ScAuGa5 (P4/mmm) was studied in DFT-r2SCAN, where its width of the energy range where the principal components of Re ε differ in sign equals 0.00 eV and its average interband dielectric loss factor ε″ over the 800–2500 nm band equals 46.

Within r2SCAN+U+rVV10, double perovskite Cl$_{6}$Cs$_{2}$FeNa (Fm$\bar{3}$m) (temperature: 300 K) is found to have a Λ$_{median}$ of heat-carrying phonons of 11 nm, a median v$_{g}$ of heat-carrying phonons of 1.8 km s⁻¹ and a τ$_{median}$ of heat-conducting phonons of 5.9 ps.

Ba2Cu2Cm2Ti2O11 (P4/mmm) was studied in r2SCAN shifted to the HSE06 gap, where its calculated absorption onset relative to the band gap equals 0.28 eV, its threshold energy for direct absorption of 10 per micrometer equals 3.17 eV, its α$_{direct}$ at λ = 589 nm equals 0.00 per μm and its ideal solar cell efficiency for a 0.5 μm thick absorber with direct absorption only equals 6.3 %.

Within DFT-PBEsol, orthorhombic AsHf$_{2}$KO$_{6}$ (Amm2) is found to have a mean atomic volume of 13.7 Å³ per atom.

Sc4NiRh2Pd (R-3m) was studied in DFT-r2SCAN, where its unscreened plasma frequency equals 5.50 eV, its RMS Fermi velocity equals 5.80 ×10⁵ m/s and its product of electrical resistivity ρ and carrier mean free path λ equals 9.84 ×10⁻¹⁶ Ω m².

Within r2SCAN+rVV10, the AgI(110)/AgInTe$_{2}$(110) interface is found to have an ideal work of adhesion of 0.53 J m⁻², a shortest interfacial contact distance of 2.70 Å and an interfacial dipole shift of 0.38 eV.

tetragonal yttrium nickel palladium arsenide Y$_{2}$Ni$_{4}$PdAs$_{3}$ (P$\bar{4}$m2) was studied in DFT-r2SCAN, where its 4s-projected electron count per As site in the occupied bands equals 1.6, its occupied As 4s band centre relative to E$_{F}$ equals -12.21 eV, its 4p-projected electron count per As site in the occupied bands equals 3.8 and its occupied As 4p band centre relative to E$_{F}$ equals -4.50 eV.

tetragonal B$_{3}$N$_{2}$P (I$\bar{4}$m2) was studied in DFT-PBEsol, where its frequency of the lowest Γ-point optical mode (negative values denote imaginary frequencies) equals 348.6 cm^-1, its ⟨ε$_{∞}$⟩ equals 8.071, its direction-averaged lattice contribution to the thermal conductivity at 300 K equals 196.3 W/m·K, its basal-plane (⊥ c) lattice thermal conductivity at T = 300 K equals 223.3 W/m·K, its isotropic average of the lattice thermal conductivity tensor at 300 K in the absence of isotopic disorder equals 215.9 W/m·K and its polarization-averaged long-wavelength refractive index equals 2.841.

Ca3YPd8 (R3m) was studied in DFT-r2SCAN, where its 11 component of the elastic stiffness tensor in Voigt notation equals 169 GPa, its 12 component of the elastic stiffness tensor in Voigt notation equals 84.0 GPa, its 13 component of the elastic stiffness tensor in Voigt notation equals 77.6 GPa, its 33 component of the elastic stiffness tensor in Voigt notation equals 177 GPa, its 44 component of the elastic stiffness tensor in Voigt notation equals 35.5 GPa and its 14 component of the elastic stiffness tensor in Voigt notation equals -9.9 GPa.

monoclinic Mg$_{3}$Au$_{4}$Ga$_{2}$ intermetallic (C2/m) was studied in DFT-r2SCAN, where its width of the energy range where the principal components of Re ε differ in sign equals 0.00 eV and its average interband dielectric loss factor ε″ over the 800–2500 nm band equals 44.

In experiments on AlB2 (P6/mmm), the Young's modulus is 500 GPa (single crystal, platelets, tensile, in platelet plane), the density is 3.19 g/cm³ (298 K) and the bulk modulus is 170 GPa. hexagonal aluminum boride AlB$_{2}$ (P6/mmm) was studied in DFT-r2SCAN, where its rigidity modulus equals 125 GPa, its Young's modulus E equals 309 GPa, its Poisson's ratio equals 0.23, its crystal density equals 3.18 g/cm^3, its bulk modulus equals 188 GPa and its universal anisotropy index A^U equals 4.8.

TlAcW2O8 (C2/c) was studied in DFT-r2SCAN, where its electron density-of-states effective mass equals 2.5 m_0, its N$_{C}$ (300 K) equals 9.8e+19 cm^-3, its energy separation to the next conduction band equals 0.12 eV, its effective mass of a hole (m*$_{h}$) equals 4.9 m_0, its density of states effective mass of holes equals 11 m_0 and its effective density of states in the valence band at 300 K equals 9.5e+20 cm^-3.

Within DFT-r2SCAN, tetragonal Zr$_{3}$TiCu$_{2}$ intermetallic (P4mm) is found to have a rigidity modulus of 49.0 GPa, a Young's modulus E of 129 GPa, a Poisson's ratio of 0.32, a crystal density of 6.80 g/cm^3, a bulk modulus of 117 GPa and a universal anisotropy index A^U of 0.44.

Within r2SCAN+rVV10, the monoclinic Al$_{2}$O$_{3}$(100)/LiBr(110) interface is found to have an ideal work of separation (W$_{sep}$) of 0.35 J m⁻², a shortest interfacial contact distance of 2.88 Å and an interface dipole potential step ΔV of 0.30 eV.

The 119Sn Mössbauer spectrum of trigonal Ti$_{2}$Rh$_{3}$Sn intermetallic (P$\bar{3}$m1) was studied in DFT-r2SCAN, where its Sn isomer shift δ (vs. CaSnO$_{3}$ or SnO$_{2}$) equals 1.30 mm/s, its Sn quadrupole splitting equals 0.38 mm/s, its electric field gradient V$_{zz}$ at Sn equals -4.62 ×10²¹ V/m² and its Sn-site field-gradient asymmetry parameter equals 0.00.

The (21$\bar{3}$1) facet of hexagonal Mg$_{6}$GaSn$_{2}$ intermetallic (P$\bar{6}$2m) was studied in DFT-r2SCAN, where its surface formation energy equals 0.72 J m⁻².

Within r2SCAN+rVV10, triclinic C$_{18}$H$_{14}$Cl$_{4}$N$_{2}$O$_{6}$ (P$\bar{1}$) is found to have a 45 component of the elastic stiffness tensor in Voigt notation of -7.4 GPa, a 46 component of the elastic stiffness tensor in Voigt notation of -10.1 GPa and a 56 component of the elastic stiffness tensor in Voigt notation of 8.3 GPa.

triclinic C$_{9}$H$_{14}$F$_{5}$PSe (P$\bar{1}$) was studied in r2SCAN+rVV10, where its average Bader volume of C equals 8.7 Å3, its average Bader volume of H equals 6.7 Å3, its average Bader volume of P equals 9.2 Å3, its average Bader volume of Se equals 38.6 Å3 and its average Bader volume of F equals 14.7 Å3.

Within DFT-PBEsol, cubic CoInSn intermetallic (F$\bar{4}$3m) is found to have an electronic density of states near the Fermi level (within about 0.2 eV) of 0.741 states/eV per atom, a Fermi-surface average of v$_{F}$ of 5.653 10⁵ m/s, a G$_{VRH}$ of 45.99 GPa, a VRH Young's modulus of 120.6 GPa, an elastic tensor component C$_{11}$ of 177.3 GPa and an elastic tensor component C$_{12}$ of 71.43 GPa.

cubic molybdenum ruthenium germanide MoRuGe (F$\bar{4}$3m) was studied in DFT-r2SCAN, where its crystal density equals 8.94 g/cm^3, its energy relative to competing phases equals 50 meV/atom and its cohesive energy equals 5.42 eV/atom.

Within DFT-r2SCAN, scheelite-type KO$_{4}$Tc is found to have a minimum technetium–oxygen bond distance d$_{min}$ of 1.72 Å and a minimum potassium–oxygen bond distance d$_{min}$ of 2.78 Å.

Within DFT-r2SCAN, cubic titanium zinc nitride Ti$_{3}$ZnN (Pm$\bar{3}$m) is found to have a formation enthalpy of -0.98 eV/atom.

Within DFT-r2SCAN, orthorhombic lithium palladium telluride Li$_{23}$PdTe$_{12}$ (Pmm2) is found to have a crystal density of 3.63 g/cm^3, an energy relative to competing phases of 31 meV/atom, a cohesive energy of 3.01 eV/atom and a density of states at the Fermi level of 0.12 per eV per atom.

monoclinic AuI$_{4}$O$_{12}$Rb (C2) (temperature: 600 K) was studied in DFT-r2SCAN, where its κ$_{L}$ along a in a single 100 nm grain equals 0.74 W/m·K, its b-axis lattice thermal conductivity of a single 100 nm grain equals 0.38 W/m·K and its lattice thermal conductivity along the c axis within a single 100 nm grain equals 0.80 W/m·K.